Simulation summary

[r2SCAN+U] monoclinic ZnFeGe2O6 [C2/c]: cell volume = 452.8 Å³, number of formula units Z = 4, volume per atom = 11.32 Å³
[LDA] cubic rubidium tin tribromide (RbSnBr3) [Pm-3m]: unit cell volume (5 atoms) = 182.6 Å³, volume per atom = 36.51 Å³
[PET-OMAD-S (machine-learned potential)] orthorhombic ZnAl [Cmmm]: cell volume = 63.44 Å³, number of formula units Z = 2, volume per atom = 15.86 Å³
[r2SCAN] orthorhombic ordered Sn0.5Si1.5GeC [Pmm2]: conventional cell volume (8 atoms) = 131.9 Å³
[PET-MAD-S 1.6 (machine-learned potential)] monoclinic AlZr5C6 [C2/m]: unit cell volume (Z = 2) = 305.2 Å³
[r2SCAN] Sn2Pb3Se6 [C2]: unit-cell volume = 666.4 Å³, number of atoms in the cell = 22
[r2SCAN] BaTiO3 [I4/m]: conventional cell volume (Z = 8) = 610.6 Å³
[r2SCAN] MnCo6Al5 [P-3m1]: unit cell volume (12 atoms) = 136.7 Å³
[r2SCAN-L] YGa2AlN4 [I-4]: unit cell volume = 202.4 Å³, number of formula units Z = 2
[r2SCAN] L12 Au3Pd: unit cell volume = 68.40 Å³, number of formula units Z = 1
[PBEsol] monoclinic NiAgCo3 [Cm]: cell volume V (10 atoms) = 117.1 Å³
[PBE] YCu2SiGe [I4mm]: unit cell volume (10 atoms) = 164.6 Å³, volume per atom = 16.46 Å³